Simulation summary

| Formula | Space group | Theory | Linear dichroism of the F K edge [Mb] | Depth of the F K edge's first peak under the conduction band by the Bethe-Salpeter equation [eV] |
|---|---|---|---|---|
| tetragonal Br2F4GeRb2 | I4/mmm, no. 139 | BSE on r2SCAN | 2.23 | 3.4 |